Computed values

Compound & Symmetry & Case & Theory & Remark & Substitution energy E$_{sub}$ [eV] \\
\hline
MgPd14Sb & P4/mmm & Cd substituting for Pd (site 1 of 5), 1 in 28 & vdW-DF-cx & doubtful: it includes the strain energy of another functional's geometry & -0.9 \\
monoclinic Ga$_2$In$_2$P$_3$As & Cm, no. 8 & Al$_{In}$ (next to 4 P), substitution level 1/8 & vdW-DF & doubtful: it includes the strain energy of another functional's geometry & -1.1 \\
cubic Nb$_4$SrLi$_3$O$_{12}$ & Im-3, no. 204 & S$_{O}$, substitution level 1/24 & PBEsol & - & 4.0 \\
LiBaBi & P63/mmc & Sn substituting for Bi, 1 in 8 & r2SCAN+SOC & doubtful: it includes the strain energy of another functional's geometry & 1.3 \\
rhombohedral Mn$_3$Cr$_3$Te$_8$ & R-3m, no. 166 & Mg$_{Mn}$ (6-fold site), substitution level 1/6 & optPBE-vdW & doubtful: it includes the strain energy of another functional's geometry & -1.4 \\
cubic CuBC$_4$N$_4$ & P-43m, no. 215 & Hf$_{Cu}$, substitution level 1/4 & r2SCAN+rVV10 & - & 0.8 \\
tetragonal SnIn$_2$La & P4/mmm, no. 123 & Ba$_{La}$, substitution level 1/8 & HSE06 & - & 1.2 \\
monoclinic Bi$_2$CaO$_4$ & C2/m, no. 12 & Mg$_{Bi}$, substitution level 1/8 & MACE-MPA-0 (machine-learned potential) & - & -1.6 \\
monoclinic Al$_2$CaSiO$_6$ & Cc, no. 9 & Cd$_{Al}$ (4-fold site), substitution level 1/8 & r2SCAN+D3(BJ) & doubtful: it includes the strain energy of another functional's geometry & 8.7 \\
PdSe6Br2 & P-1 & Te substituting for Br, 1 in 6 & MACE-MPA-0+D3(BJ) (machine-learned potential) & - & 1.0 \\
L12 Pt3Sn & Pm-3m & Pb substituting for Sn, 1 in 8 & HSE06 & - & 1.2 \\
4H-ZnS & - & Zr$_{Zn}$ (site 2 of 2), substitution level 1/16 & LDA & doubtful: it includes the strain energy of another functional's geometry & 1.5 \\